Calculated properties

Sr3Cu2O4Br2 (space group I4/mmm) by r2SCAN+rVV10 => calculated band gap E_g 0.37 eV
C18H11O7PRe2 (space group P-1) by r2SCAN+rVV10 => heat of formation -0.30 eV atom⁻¹
Mg3Y3ZnSi2 (space group P-62m) by DFT-PBEsol => density ρ 4.057 g/cm^3, mean distance to the closest neighbouring atom 2.827 Å, a 7.110 Å, c 4.311 Å, mean distance between the zinc site and the 9 closest atoms 2.844 Å
molybdenite (molybdenum disulfide) (space group P63/mmc), V_S–H_i center by DFT-HSE06 => defect magnetic moment μ in the q = +1 state 0 μB, defect magnetic moment μ in the q = 0 state 1 μB, defect magnetic moment μ in the q = -1 state 2 μB